DFT results

At the r2SCAN+rVV10 level, GeSb2Te4 (Pbam) shows a 11 component of the elastic stiffness tensor in Voigt notation of 32.4 GPa, a 12 component of the elastic stiffness tensor in Voigt notation of 9.6 GPa, a 13 component of the elastic stiffness tensor in Voigt notation of 14.1 GPa, a 22 component of the elastic stiffness tensor in Voigt notation of 27.0 GPa, a 23 component of the elastic stiffness tensor in Voigt notation of 11.4 GPa and a 33 component of the elastic stiffness tensor in Voigt notation of 62.3 GPa.
At the DFT-r2SCAN level, LaIn2Sn (P4/mmm) shows a 11 component of the elastic stiffness tensor in Voigt notation of 88.1 GPa, a 12 component of the elastic stiffness tensor in Voigt notation of 43.9 GPa, a 13 component of the elastic stiffness tensor in Voigt notation of 40.1 GPa, a 33 component of the elastic stiffness tensor in Voigt notation of 83.0 GPa, a 44 component of the elastic stiffness tensor in Voigt notation of 30.6 GPa and a 66 component of the elastic stiffness tensor in Voigt notation of 27.6 GPa.
According to DFT-r2SCAN, CoFeRh$_6$ (P4/mmm) has a 11 component of the elastic stiffness tensor in Voigt notation of 344 GPa, a 12 component of the elastic stiffness tensor in Voigt notation of 203 GPa, a 13 component of the elastic stiffness tensor in Voigt notation of 199 GPa, a 33 component of the elastic stiffness tensor in Voigt notation of 345 GPa, a 44 component of the elastic stiffness tensor in Voigt notation of 167 GPa and a 66 component of the elastic stiffness tensor in Voigt notation of 169 GPa.
At the DFT-r2SCAN level, In3AlN4 (Cm) shows a 46 component of the elastic stiffness tensor in Voigt notation of -3.0 GPa.
According to DFT-r2SCAN, CoIrY$_2$Zn (Imm2) has a 44 component of the elastic stiffness tensor in Voigt notation of 25.7 GPa, a 55 component of the elastic stiffness tensor in Voigt notation of 46.4 GPa and a 66 component of the elastic stiffness tensor in Voigt notation of 37.6 GPa.
According to DFT-r2SCAN, AgIn$_2$ (Fm$\bar{3}$m) has a 11 component of the elastic stiffness tensor in Voigt notation of 72.1 GPa, a 12 component of the elastic stiffness tensor in Voigt notation of 46.5 GPa and a 44 component of the elastic stiffness tensor in Voigt notation of 21.2 GPa.
At the DFT-r2SCAN level, AgIrO$_4$ (P$\bar{1}$) shows a 45 component of the elastic stiffness tensor in Voigt notation of 1.0 GPa, a 46 component of the elastic stiffness tensor in Voigt notation of -5.1 GPa and a 56 component of the elastic stiffness tensor in Voigt notation of -1.3 GPa.
According to DFT-r2SCAN, As$_2$Pa (P4/nmm) has a 11 component of the elastic stiffness tensor in Voigt notation of 198 GPa, a 12 component of the elastic stiffness tensor in Voigt notation of 88.2 GPa, a 13 component of the elastic stiffness tensor in Voigt notation of 73.7 GPa, a 33 component of the elastic stiffness tensor in Voigt notation of 176 GPa, a 44 component of the elastic stiffness tensor in Voigt notation of 61.1 GPa and a 66 component of the elastic stiffness tensor in Voigt notation of 84.4 GPa.
According to DFT-r2SCAN, Ca$_6$GaMg$_5$ (Immm) has a 11 component of the elastic stiffness tensor in Voigt notation of 60.1 GPa, a 12 component of the elastic stiffness tensor in Voigt notation of 23.5 GPa, a 13 component of the elastic stiffness tensor in Voigt notation of 2.1 GPa, a 22 component of the elastic stiffness tensor in Voigt notation of 37.2 GPa, a 23 component of the elastic stiffness tensor in Voigt notation of 25.0 GPa and a 33 component of the elastic stiffness tensor in Voigt notation of 57.4 GPa.
At the r2SCAN+U level, Mn$_2$O$_{11}$P$_3$ (P$\bar{1}$) shows a 45 component of the elastic stiffness tensor in Voigt notation of -11.3 GPa, a 46 component of the elastic stiffness tensor in Voigt notation of 0.0 GPa and a 56 component of the elastic stiffness tensor in Voigt notation of -0.1 GPa.
At the r2SCAN+rVV10 level, Bi$_8$S$_9$ (R$\bar{3}$m) shows a 11 component of the elastic stiffness tensor in Voigt notation of 88.4 GPa, a 12 component of the elastic stiffness tensor in Voigt notation of 32.0 GPa, a 13 component of the elastic stiffness tensor in Voigt notation of 22.9 GPa, a 33 component of the elastic stiffness tensor in Voigt notation of 30.3 GPa, a 44 component of the elastic stiffness tensor in Voigt notation of 17.0 GPa and a 14 component of the elastic stiffness tensor in Voigt notation of -9.1 GPa.
At the r2SCAN+rVV10 level, Y6PdBr10 (P-1) shows a 45 component of the elastic stiffness tensor in Voigt notation of 2.8 GPa, a 46 component of the elastic stiffness tensor in Voigt notation of -1.7 GPa and a 56 component of the elastic stiffness tensor in Voigt notation of -0.5 GPa.
At the DFT-r2SCAN level, AgGe$_2$Na$_5$S$_7$ (C2/c) shows a 44 component of the elastic stiffness tensor in Voigt notation of 15.3 GPa, a 55 component of the elastic stiffness tensor in Voigt notation of 16.8 GPa, a 66 component of the elastic stiffness tensor in Voigt notation of 15.5 GPa, a 15 component of the elastic stiffness tensor in Voigt notation of -6.3 GPa, a 25 component of the elastic stiffness tensor in Voigt notation of -2.1 GPa and a 35 component of the elastic stiffness tensor in Voigt notation of 3.8 GPa.
According to DFT-r2SCAN, Mn$_8$Nb$_3$Zn (Cm) has a 11 component of the elastic stiffness tensor in Voigt notation of 205 GPa, a 12 component of the elastic stiffness tensor in Voigt notation of 16.3 GPa, a 13 component of the elastic stiffness tensor in Voigt notation of 44.8 GPa, a 22 component of the elastic stiffness tensor in Voigt notation of 200 GPa, a 23 component of the elastic stiffness tensor in Voigt notation of 21.7 GPa and a 33 component of the elastic stiffness tensor in Voigt notation of 229 GPa.
At the DFT-r2SCAN level, Au$_4$PdSn (C2/m) shows a 11 component of the elastic stiffness tensor in Voigt notation of 146 GPa, a 12 component of the elastic stiffness tensor in Voigt notation of 121 GPa, a 13 component of the elastic stiffness tensor in Voigt notation of 122 GPa, a 22 component of the elastic stiffness tensor in Voigt notation of 154 GPa, a 23 component of the elastic stiffness tensor in Voigt notation of 129 GPa and a 33 component of the elastic stiffness tensor in Voigt notation of 195 GPa.
According to r2SCAN+rVV10, PoYb (Fm$\bar{3}$m) has a 11 component of the elastic stiffness tensor in Voigt notation of 104 GPa, a 12 component of the elastic stiffness tensor in Voigt notation of 7.3 GPa and a 44 component of the elastic stiffness tensor in Voigt notation of 18.5 GPa.
At the r2SCAN+rVV10 level, MgMnSe$_2$ (R3m) shows a 11 component of the elastic stiffness tensor in Voigt notation of 78.5 GPa, a 12 component of the elastic stiffness tensor in Voigt notation of 42.3 GPa, a 13 component of the elastic stiffness tensor in Voigt notation of 37.6 GPa, a 33 component of the elastic stiffness tensor in Voigt notation of 82.6 GPa, a 44 component of the elastic stiffness tensor in Voigt notation of 13.5 GPa and a 14 component of the elastic stiffness tensor in Voigt notation of -6.4 GPa.
According to DFT-r2SCAN, Ag$_2$GeHgS$_3$Se (Cm) has a 46 component of the elastic stiffness tensor in Voigt notation of 0.4 GPa.
According to DFT-r2SCAN, NiRu$_2$Y$_4$ (R$\bar{3}$m) has a 11 component of the elastic stiffness tensor in Voigt notation of 127 GPa, a 12 component of the elastic stiffness tensor in Voigt notation of 66.6 GPa, a 13 component of the elastic stiffness tensor in Voigt notation of 74.2 GPa, a 33 component of the elastic stiffness tensor in Voigt notation of 109 GPa, a 44 component of the elastic stiffness tensor in Voigt notation of 48.7 GPa and a 14 component of the elastic stiffness tensor in Voigt notation of 18.5 GPa.
According to r2SCAN+U, fayalite (Fe$_2$O$_4$Si) has a 44 component of the elastic stiffness tensor in Voigt notation of 34.2 GPa, a 55 component of the elastic stiffness tensor in Voigt notation of 58.8 GPa and a 66 component of the elastic stiffness tensor in Voigt notation of 24.8 GPa.
At the DFT-r2SCAN level, Au$_4$Ca$_3$In$_4$ (Immm) shows a 11 component of the elastic stiffness tensor in Voigt notation of 92.8 GPa, a 12 component of the elastic stiffness tensor in Voigt notation of 63.2 GPa, a 13 component of the elastic stiffness tensor in Voigt notation of 48.5 GPa, a 22 component of the elastic stiffness tensor in Voigt notation of 88.7 GPa, a 23 component of the elastic stiffness tensor in Voigt notation of 54.3 GPa and a 33 component of the elastic stiffness tensor in Voigt notation of 111 GPa.
At the r2SCAN+rVV10 level, ordered GeSe$_{0.5}$S$_{0.5}$ (P2$_1$/m) shows a 46 component of the elastic stiffness tensor in Voigt notation of 0.7 GPa.
According to r2SCAN+U, CaCrF$_5$ (C2/c) has a 44 component of the elastic stiffness tensor in Voigt notation of 38.6 GPa, a 55 component of the elastic stiffness tensor in Voigt notation of 64.1 GPa, a 66 component of the elastic stiffness tensor in Voigt notation of 18.9 GPa, a 15 component of the elastic stiffness tensor in Voigt notation of 61.6 GPa, a 25 component of the elastic stiffness tensor in Voigt notation of -19.3 GPa and a 35 component of the elastic stiffness tensor in Voigt notation of -27.3 GPa.
According to r2SCAN+rVV10, C$_{12}$H$_9$I$_2$N$_3$Pb (Cc) has a 46 component of the elastic stiffness tensor in Voigt notation of 1.1 GPa.